Simulation summary

V₄Al₅ (I4/mmm) by PET-OMat-S (machine-learned potential) -> cell volume V (18 atoms) 260.3 Å³, volume per atom 14.46 Å³
RuAl₅ (P6̄2m) by GGA-PBEsol -> cell volume V 88.00 Å³, number of formula units Z 1
Ag₂CdSiO₄ (I4̄) by r2SCAN+rVV10 -> cell volume V (Z = 2) 209.3 Å³
CsInI₂ (P2₁/m) by r2SCAN+rVV10 -> cell volume V 361.1 Å³, number of atoms in the cell 8